Computed values

r2SCAN+rVV10 gives Cs3TlBi2 [Ibam] a bulk modulus divided by modulus of rigidity of 1.96, a longitudinal sound velocity of 1.77 km s⁻¹, a S-wave velocity V<sub>S</sub> of 0.97 km s⁻¹, a v<sub>m</sub> of 1.08 km s⁻¹, a Debye temperature (Θ<sub>D</sub>) of 88 K and an amorphous limit of the lattice thermal conductivity of 0.15 W/m·K.
r2SCAN+rVV10 gives CdGaSbTe [R3m] a bulk modulus divided by modulus of rigidity of 2.12, a longitudinal sound velocity of 3.70 km s⁻¹, a S-wave velocity V<sub>S</sub> of 1.99 km s⁻¹, a v<sub>m</sub> of 2.22 km s⁻¹, a Debye temperature (Θ<sub>D</sub>) of 210 K and an amorphous limit of the lattice thermal conductivity of 0.43 W/m·K.
DFT (r2SCAN) predicts that Ca<sub>5</sub>Al<sub>2</sub>Si<sub>3</sub>O<sub>14</sub> [C2/c, no. 15] has a bulk modulus divided by modulus of rigidity of 1.68, a longitudinal sound velocity of 9.09 km s⁻¹, a S-wave velocity V<sub>S</sub> of 5.23 km s⁻¹, a v<sub>m</sub> of 5.81 km s⁻¹, a Debye temperature (Θ<sub>D</sub>) of 792 K and an amorphous limit of the lattice thermal conductivity of 2.3 W/m·K.
DFT (r2SCAN) gives AuRhF<sub>6</sub> [R-3, no. 148] a bulk modulus divided by modulus of rigidity of 2.20, a longitudinal sound velocity of 3.32 km s⁻¹, a S-wave velocity V<sub>S</sub> of 1.77 km s⁻¹, a v<sub>m</sub> of 1.97 km s⁻¹, a Debye temperature (Θ<sub>D</sub>) of 250 K and an amorphous limit of the lattice thermal conductivity of 0.69 W/m·K.